Simulation summary

Formula	Functional	Remark	Phonon entropy at room temperature [k_B per atom]	ZPE [meV per atom]
tin indium gallium aluminum oxide glass (Sn<sub>0.57</sub>In<sub>0.2</sub>Ga<sub>0.14</sub>Al<sub>0.09</sub>O<sub>1.785</sub>)	r2SCAN+rVV10	a learned potential made the glass	2.33	69.4